Calculated properties

hexagonal As2SrZr [#194]
functional: r2SCAN+rVV10
C11: 124 GPa
C12: 45.8 GPa
C13: 50.5 GPa
C33: 126 GPa
C44: 56.5 GPa

monoclinic Ac2HgO8Pu [#10]
functional: HSE06
calculated minimum direct band gap: 1.76 eV

trigonal As2C2NbV3 [#156]
functional: r2SCAN
B_0: 214 GPa

VSe2/ML BiOI contact
functional: r2SCAN+rVV10 with HSE06 band edges
remark: this method failed a lab check: a barrier's change between two contacts, against spectra
p-SBH: 1.689 eV

Sr0.5Ca0.5V4O9 [#85], configurationally random alloy
functional: HSE06
calculated band gap: 3.98 eV

monoclinic niobium pentafluoride [#12]
functional: r2SCAN0
formation energy: -3.42 eV atom⁻¹
experimental value: formation enthalpy = -1810 kJ/mol (298 K)

hexagonal C4SiTi6 [#194]
functional: r2SCAN
magnetic moment: 0.00 Bohr magnetons per atom

hexagonal silicon dioxide [#180]
functional: GLLB-SC
remark: doubtful
hole conductivity effective mass (directional harmonic mean): 5.323 mₑ

trigonal Br7SeY3 [#156]
functional: HSE06
calculated monolayer band gap: 4.35 eV

MoS2(0001) (P63/mmc) with a CuSe2(010) (Pnnm) overlayer
functional: r2SCAN+rVV10
closest atomic contact across the interface: 3.22 Å
dipole-induced potential shift at the interface: -0.153 eV

YPt2NiGa4 [R-3m]
functional: r2SCAN
B_0: 127 GPa

orthorhombic Cu6InMg [#38]
functional: r2SCAN
NN Cu–Cu separation: 2.50 Å
distance between the nearest copper and indium atoms: 2.65 Å
distance between the nearest magnesium and copper atoms: 2.66 Å

Co2Ga3 [P-3m1], (01-11) surface, ending in Ga over Co
functional: r2SCAN
shift of the outer Ga atoms toward the vacuum, relative to the slab midplane: -0.25 Å

GaNTi2 MAX phase
functional: optB88-vdW
elastic stiffness constant C33: 278 GPa
elastic stiffness constant C44: 120 GPa
elastic stiffness constant C66: 108 GPa

Hf2Rh5Ge [Pbam]
functional: r2SCAN
reflectance at 450 nm: 53 %
reflectance at 550 nm: 54 %
reflectance at 633 nm: 53 %
reflectance at 650 nm: 53 %

tetragonal bismuth copper oxyselenide [#129], electron carriers
functional: HSE06 + spin-orbit coupling
largest ratio of power factor to scattering time at 300 K: 7.3 ×10¹⁰ W/(m K² s)
largest ratio of power factor to scattering time at 600 K: 26 ×10¹⁰ W/(m K² s)
largest ratio of power factor to scattering time at 900 K: 50 ×10¹⁰ W/(m K² s)

monoclinic CaLa2S4Y [#10]
functional: r2SCAN
formation energy: -2.37 eV atom⁻¹

Cs2NaMnF6 [I4/mmm]
functional: r2SCAN+U
C11: 68.3 GPa
C12: 18.5 GPa
C13: 30.5 GPa
C33: 74.4 GPa
C44: 26.5 GPa
C66: 13.2 GPa

BaZnAs2O7 [P21/c]
functional: r2SCAN
C11: 88.6 GPa
C12: 48.7 GPa
C13: 38.8 GPa
C22: 104 GPa
C23: 43.0 GPa
C33: 81.0 GPa

Pt2PdGe [C2/m]
functional: r2SCAN
remark: metallic, and in good metals electrons carry most of the heat
B/G: 3.80
longitudinal sound velocity: 4.04 km/s
v_t: 1.78 km/s
average sound velocity: 2.01 km/s
Debye temperature: 242 K
κ_min: 0.69 W/mK

1T-Li2NiO2
functional: r2SCAN+U shifted to the HSE06 gap
zero-frequency electronic refractive index: 1.84
electronic dielectric constant: 3.38
n(589 nm): 1.87
Δn (long-wavelength limit): 0.010
birefringence (λ = 589 nm): 0.011
Abbe coefficient: 40

cubic AuHf6Pt [#200], 197Au Mössbauer spectroscopy
functional: r2SCAN
quadrupole splitting (QS) at the Au site: 0.00 mm/s

tetragonal GaHfIr2 [#139], biaxially strained by -2.4% in the (001) plane
functional: r2SCAN+D3(BJ)
volume: 15.1 Å^3/atom

tetragonal Ga2MgSrZn [#119], cadmium dopant on a gallium site, 1 out of 10
functional: r2SCAN
N(E) within ~0.4 eV of E_F: 0.414 states/eV per atom